EAM (force field) run on CoNi3Al2 [Cm, #8] (remark: doubtful: it relaxed to a cell whose proportions differ from the given one's by over 8%) finished: unit cell volume = 151.0 Å³, number of formula units Z = 2
DFT-r2SCAN run on KLi5Bi2 [P3m1, #156] finished: unit cell volume = 210.3 Å³, number of formula units Z = 1, volume per atom = 26.29 Å³
OFR2 run on NbNi2In [P4/mmm, #123] finished: unit cell volume = 59.36 Å³, number of formula units Z = 1, volume per atom = 14.84 Å³
MACE-MPA-0 (machine-learned potential) run on TaNb2Mo7W [Cm, #8] finished: conventional cell volume = 360.4 Å³, number of formula units Z = 2